Calculations on MnRu (space group Pm-3m) with r2SCAN yield a volume of the conventional unit cell (Z = 1) of 26.82 Å³.

Calculations on HgSTe₄ (space group Pmmn) with PBEsol yield a volume of the conventional unit cell (Z = 2) of 357.5 Å³ and a volume per atom of 29.79 Å³.

Calculations on A15 AuZr₃ with revPBE+D3 yield a volume of the conventional unit cell (Z = 2) of 159.4 Å³.

With r2SCANh, we obtain for Bi₆LuO₃₆Y₁₇ (space group P1) a volume of the conventional unit cell of 924.6 Å³ and a number of atoms in the cell of 60.

With HISS, we obtain for hafnium indium carbide MAX phase (space group P6₃/mmc) a volume of the conventional unit cell of 139.9 Å³ and a number of atoms in the cell of 8.

With r2SCAN, we obtain for Y2SeS2 (space group Pnma) a volume of the conventional unit cell of 449.6 Å³, a number of formula units Z of 4 and a volume per atom of 22.48 Å³.

With MACE-MPA-0 (machine-learned potential), we obtain for AsCd₂Cl (space group P3m1) (remark: doubtful: it relaxed to a cell whose proportions differ from the given one's by over 8%) a volume of the conventional unit cell (Z = 1) of 127.6 Å³.

Calculations on AlGa₃N₄ (space group P-43m) with PET-MAD-S 1.6 (machine-learned potential) yield a volume of the conventional unit cell of 89.07 Å³ and a number of formula units Z of 1.

With r2SCAN+U, we obtain for Mg2NiTa2O8 (space group C2/c) a volume of the conventional unit cell (Z = 4) of 569.4 Å³.

With r2SCAN, we obtain for Hf₃Zn₂ (space group P4/mmm) a volume of the conventional unit cell of 186.4 Å³, a number of atoms in the cell of 10 and a volume per atom of 18.64 Å³.

Calculations on CaLaN₄ (space group C2) with r2SCAN yield a volume of the conventional unit cell (Z = 2) of 167.3 Å³.

With r2SCAN, we obtain for BaNaO₆SbZr (space group P4₂/mmc) a volume of the conventional unit cell (Z = 2) of 270.2 Å³.